tetragonal ScSO$_4$Cl in No. 129 by r²SCAN → S NQCC (absolute value) 2.12 MHz, highest S NQR frequency 1.06 MHz, main component V$_{zz}$ of the EFG tensor at Cl 10.6 ×10²¹ V/m², η of the EFG at Cl 0.00, Cl NQCC (absolute value) 21.0 MHz, highest Cl NQR frequency 10.5 MHz
cubic Al$_2$In$_6$O in No. 225 by HSE06 (remark: without LO-TO splitting) → maximum zone-center phonon frequency (no LO-TO splitting) 180 cm-1
orthorhombic NiCu$_3$O$_6$ in No. 65 by r2SCAN+U → D(E$_F$) 0.18 per eV per atom
amorphous 40ZnO·39SnO$_2$·21MgO by r2SCAN+rVV10 (remark: a learned potential made the glass; this method failed its lab check; its conductivities tend to be low) → AF thermal conductivity at 100 K 0.437 W/m-K, AF thermal conductivity at 150 K 0.592 W/m-K, AF thermal conductivity at 200 K 0.700 W/m-K, AF thermal conductivity at 250 K 0.775 W/m-K, AF thermal conductivity at 400 K 0.890 W/m-K, AF thermal conductivity at 500 K 0.924 W/m-K
trigonal Sc$_4$SnTe$_7$ in No. 164 by LDA (remark: doubtful: it includes the strain energy of another functional's geometry) → ΔH$_f$ -1.0 eV/atom
orthorhombic V$_4$CaO$_6$(010) surface in No. 63, terminated by 2 O over O by r²SCAN → outward displacement of the outermost O atoms relative to the slab centre -0.23 Å
Ag2ZnSnS4 in I-42m, Zn 2p core level, reference: zinc, in space group 194 by r²SCAN → binding energy E$_B$ (E$_{VBM}$ = 0) 1021.53 eV, BE shift -0.27 eV, initial-state component of the XPS chemical shift -1.38 eV, final-state contribution to the core-level shift 1.11 eV
monoclinic Zr$_2$HfS$_2$Se$_2$Te$_2$ in No. 8 by rVV10 → average DOS within approximately ±0.2 eV of the Fermi level 0.172 states/eV per atom
Ca6RhPd5 in Cmmm by r²SCAN → average net Bader charge per Ca atom 1.32 e, average net Bader charge per Rh atom -1.46 e, average net Bader charge per Pd atom -1.29 e
orthorhombic HgCd$_2$MgSe$_4$ in No. 25 by r²SCAN → ΔH$_f$ -0.8 eV/atom
cubic Ni$_6$La$_{12}$P in No. 204 by r²SCAN → d$_{NN}$(Ni–Ni) 2.57 Å, closest La–Ni contact distance 2.75 Å, closest La–P contact distance 3.61 Å
MgGa2SnAs4 in I-42m by PET-MAD-S 1.6 (machine-learned potential) → lowest optical phonon frequency at Γ (imaginary shown as negative) 73.65 cm-1, average κ$_L$ at 300 K 16.36 W/m-K, phonon thermal conductivity perpendicular to the c-axis at 300 K 16.49 W/m-K, κ$_L$,c(300 K) 16.09 W/m-K, average lattice thermal conductivity of the isotopically pure crystal at 300 K 16.72 W/m-K